Computed values

Calculations on Ca4Sn3GeN8 (R-3m) (at 300 K) with r2SCAN yield a κ<sub>lat</sub> (a axis) of 3.9 W/m-K, a lattice thermal conductivity κ<sub>l</sub> in the b direction of 3.9 W/m-K and a lattice thermal conductivity along [001] of 3.4 W/m-K.

Calculations on RuO<sub>2</sub>(110) (P4<sub>2</sub>/mnm) covered by TaC(100) (Fm-3m) with r2SCAN+rVV10 yield a W<sub>sep</sub> of 2.36 J/m2, a shortest nearest-neighbour distance across the interface of 1.91 Å and a work function of the film minus that of the substrate of -1.82 eV.

Calculations on Al(OH)<sub>2</sub>At·2H<sub>2</sub>O (C2/c) with HSE06 yield a calculated direct band gap of 4.59 eV, a calculated SOC-corrected band gap of 3.79 eV and a calculated minimum vertical band gap in the presence of SOC of 3.79 eV.

With r2SCAN, we obtain for divanadium phosphide (Pnma) a bulk modulus B of 219 GPa.

With r2SCAN, we obtain for SrCu<sub>2</sub>SeS (Cmcm) a CIELAB lightness L* of 65, an a* coordinate in CIELAB color space of -1, a b* of 12 and a CIELAB chroma C* of 12.

With r2SCAN, we obtain for MgHf<sub>5</sub>Ru<sub>6</sub> (Immm) a ρλ along the worst axis of 16.8 ×10⁻¹⁶ Ω m².

Calculations on Hf2ON2 (I4/mmm) with GW (G0W0@r2SCAN) yield a calculated VBM–CBM gap of 3.38 eV.

With r2SCAN+rVV10, we obtain for a-(Al<sub>2</sub>O<sub>3</sub>)<sub>0.276</sub>(SiO<sub>2</sub>)<sub>0.507</sub>(La<sub>2</sub>O<sub>3</sub>)<sub>0.216</sub> (remark: a learned potential made the glass) an electronic dielectric constant ε<sub>el</sub> of 3.07 and a static permittivity ε<sub>s</sub> of 11.5.

With r2SCAN+rVV10, we obtain for C<sub>7</sub>H<sub>7</sub>KO<sub>6</sub>S (P-1) an E above hull of 145 meV atom⁻¹, a cohesive energy of the solid of 4.90 eV atom⁻¹ and a volumetric mass density of 1.88 g cm⁻³.

With r2SCAN, we obtain for TcAuAl<sub>2</sub> (P4/mmm) an electric field gradient asymmetry η at the technetium nucleus of 0.00, a zz component of the Al electric-field-gradient tensor in its principal axis system of 2.10 ×10²¹ V/m² and an electric field gradient asymmetry η at the aluminum nucleus of 0.79.

With r2SCAN, we obtain for a (100)-oriented TaCoSi surface (Pnma) (outermost layer Ta, subsurface Ta and, on the other side, outermost layer Co, subsurface Si) an average surface energy of 3.30 J/m2 and a half the trace of the mean surface stress tensor (tensile positive) of 3.2 N/m.

With r2SCAN, we obtain for a (10-11)-oriented Nb<sub>3</sub>VSn<sub>2</sub>C<sub>2</sub> surface (P3m1) (outermost layer Nb, subsurface C) an E<sub>vac</sub> − E<sub>F</sub> of 3.59 eV.

With r2SCAN, we obtain for Zr<sub>4</sub>GaC<sub>2</sub>Bi (P-6m2) a zz component of the Bi electric-field-gradient tensor in its principal axis system of -56.1 ×10²¹ V/m², an electric field gradient asymmetry η at the bismuth nucleus of 0.00, a magnitude of the Bi quadrupole coupling constant of 572 MHz and a highest NQR transition frequency for Bi of 95.4 MHz.

With LDA, we obtain for double perovskite Ba<sub>2</sub>LuNbO<sub>6</sub> a volumetric mass density of 7.51 g cm⁻³.

With r2SCAN, we obtain for SrRuZn2Ga (P4/mmm) a mean net atomic charge of Sr from Bader analysis of 1.44 e, a mean net atomic charge of Ru from Bader analysis of -1.07 e, a mean net atomic charge of Zn from Bader analysis of -0.12 e and a mean net atomic charge of Ga from Bader analysis of -0.12 e.

With r2SCAN with HSE06 band edges, we obtain for N on Si's site in MgSi2B12 (Pnma) (site 4c at 0.08 0.25 0.87) a ZPL for capture of a valence-band hole (initial charge state 0) of 1.39 eV, a Franck–Condon relaxation energy on hole trapping by the 0 charge state of 0.48 eV, a ⟨ħω⟩ (h⁺ capture, initial q = 0) of 62 meV, a Huang–Rhys factor (lower bound) for hole capture in the 0 charge state of 7.6, a classical barrier height E<sub>b</sub> for nonradiative h⁺ capture at q = 0 of 0.44 eV and a peak emission energy E<sub>em</sub> for hole capture at charge 0 (if radiative) of 0.92 eV.

Calculations on electrons in barium hexatitanate (P-1) with HSE06 + SOC (remark: The electrons are so heavy that they may hop rather than move in bands, which the calculation assumes) yield a 300 K Seebeck coefficient when doped to 1e+18 carriers per cubic centimeter of -729 uV/K, a 300 K Seebeck coefficient when doped to 1e+19 carriers per cubic centimeter of -531 uV/K, a 300 K Seebeck coefficient when doped to 1e+20 carriers per cubic centimeter of -333 uV/K and a 300 K Seebeck coefficient when doped to 1e+21 carriers per cubic centimeter of -137 uV/K.

With HSE06 + SOC, we obtain for Cu2MoO4 (Fd-3m) an intrinsic thermopower at 900 K of -523 uV/K.

Calculations on a (001)-oriented C<sub>14</sub>H<sub>10</sub>Li<sub>2</sub>O<sub>6</sub> surface (P2<sub>1</sub>/c) (outermost layer H, subsurface H, H and O) with r2SCAN+rVV10 yield a surface energy of 0.20 J/m2.

Calculations on ScRuB<sub>2</sub> (Pnma) with r2SCAN yield a magnitude of the Ru quadrupole coupling constant of 66.1 MHz, a highest NQR transition frequency for Ru of 18.4 MHz, a zz component of the B electric-field-gradient tensor in its principal axis system of -0.45 ×10²¹ V/m², an electric field gradient asymmetry η at the boron nucleus of 0.82, a magnitude of the B quadrupole coupling constant of 0.444 MHz and a highest NQR transition frequency for B of 0.246 MHz.

Calculations on Ga<sub>2</sub>Br<sub>2</sub>Cl (P-1) with r2SCAN+rVV10 yield an in-plane electron effective mass of 0.88 m_0, an electron density-of-states effective mass of 0.96 m_0, an effective density of states at the conduction band edge at 300 K of 2.4e+19 per cm³, an E<sub>CB2</sub> − E<sub>CB1</sub> of 1.24 eV, a hole mass of 0.76 m_0 and a hole mass m<sub>h</sub> along the layers of 0.96 m_0.

With r2SCAN, we obtain for Ca122 (I4/mmm) (remark: the crystal is unstable) an exothermicity of reaction with solid S of 2.57 eV per S atom.

Calculations on wollastonite-type calcium metagermanate with HSE06 yield a calculated direct band gap of 5.56 eV, a calculated SOC-corrected band gap of 5.43 eV, a volumetric mass density of 3.66 g cm⁻³ and a signed distance to the hull of all other phases (positive above) of -14 meV atom⁻¹. Experiment gives it a density of 3.75 g/cm³ (wollastonite type).

With r2SCAN, we obtain for HfNb<sub>2</sub>As (Cmcm) a volume of 18.4 Å3/atom.